Simulation summary

## V6Cd3C4 (space group P-31m)
DFT (r2SCAN) results
total magnetic moment: 0.00 μB per formula unit

## VMnIrZn (space group No. 216)
DFT (r2SCAN) results
total magnetic moment: 2.2 μB per formula unit

## MnZrO3 (space group R-3)
r²SCAN+U results
total magnetic moment: 0.00 μB per formula unit

## TiBe12 (space group I4/mmm)
HSEsol results
total magnetic moment: 0.00 μB per formula unit